Computed values

## magnesium cadmium zinc telluride MgCdZn$_{5}$Te$_{7}$ [R3m]
r2SCAN meta-GGA results
remark: without LO-TO splitting
highest optical phonon frequency at Γ: 288 cm⁻¹

## Ca-Pt-Au compound Ca$_{2}$PtAu [P4/mmm]
PET-OMat-S (machine-learned potential) results
remark: without LO-TO splitting
highest optical phonon frequency at Γ: 233 cm⁻¹

## Sr3Bi2Se4Te2 [R-3m], on the lattice of Sr3Bi2S4Te2
rVV10 results
remark: without LO-TO splitting
highest optical phonon frequency at Γ: 201 cm⁻¹

## palladium zirconium fluoride PdZrF$_{6}$ [R$\bar{3}$]
DFT (PBEsol) results
remark: without LO-TO splitting
highest optical phonon frequency at Γ: 627 cm⁻¹

## silver mercury gallium telluride AgHg$_{2}$GaTe$_{4}$ [I$\bar{4}$2m], (001) plane strained biaxially by +1.2%
DFT (PBEsol) results
remark: without LO-TO splitting
highest optical phonon frequency at Γ: 191 cm⁻¹

## magnesium manganese telluride MgMnTe$_{2}$ [P$\bar{4}$m2]
r²SCAN+rVV10 results
remark: without LO-TO splitting
highest optical phonon frequency at Γ: 266 cm⁻¹

## V$_{2}$SiO$_{4}$ [Fd$\bar{3}$m]
r²SCAN+U results
remark: without LO-TO splitting
highest optical phonon frequency at Γ: 863 cm⁻¹

## tungsten iridium nickel germanide WIrNi$_{2}$Ge$_{2}$ [P4mm]
PET-OMat-S (machine-learned potential) results
remark: without LO-TO splitting
highest optical phonon frequency at Γ: 291 cm⁻¹

## TiAg5 [P4/mmm]
DFT (PBEsol) results
remark: without LO-TO splitting
highest optical phonon frequency at Γ: 220 cm⁻¹

## Ru$_{3}$As$_{7}$P$_{5}$ [P1], +3% [010] uniaxial strain, lateral dimensions fixed
DFT (PBEsol) results
remark: without LO-TO splitting
highest optical phonon frequency at Γ: 408 cm⁻¹

## tin silicide Sn$_{3}$Si$_{2}$ [Imm2], uniaxial strain ∥ [010]: +1%
r2SCAN meta-GGA results
remark: without LO-TO splitting
highest optical phonon frequency at Γ: 383 cm⁻¹

## Zn$_{3}$Mg$_{2}$SSe$_{4}$ [R3m], (10$\bar{1}$0) plane strained biaxially by +0.8%
DFT (PBEsol) results
remark: without LO-TO splitting
highest optical phonon frequency at Γ: 329 cm⁻¹